First-principles data

- Ag5Se2S (Imm2, No. 44): r2SCAN unscreened plasma energy of free electrons 2.69 eV, least unscreened plasma energy over polarisations 2.56 eV, lowest plasmon 1.28 eV, width of clear window above plasmon 0.00 eV, sunlight absorbed by an opaque piece 70 %, daylight through a 10 nm film 60 %
- MgNiRuIn (F-43m): r2SCAN unscreened plasma energy of free electrons 4.93 eV, lowest plasmon 14.17 eV, plasmonic quality −ε1/ε2 at 633 nm 0.28, sunlight absorbed by an opaque piece 42 %, daylight through a 10 nm film 30 %, mean interband ε2 from 800 to 2500 nm 25
- SnNbZrC (P-3m1, No. 164): r2SCAN unscreened plasma energy of free electrons 4.50 eV, least unscreened plasma energy over polarisations 2.58 eV, lowest plasmon 17.80 eV, sunlight absorbed by an opaque piece 44 %, daylight through a 10 nm film 27 %, width of hyperbolic range 0.00 eV
- Mg23Y6Si (Fm-3m, No. 225): r2SCAN unscreened plasma energy of free electrons 2.57 eV, lowest plasmon 11.41 eV, plasmonic quality −ε1/ε2 at 633 nm 0.41, sunlight absorbed by an opaque piece 30 %, daylight through a 10 nm film 20 %, mean interband ε2 from 800 to 2500 nm 60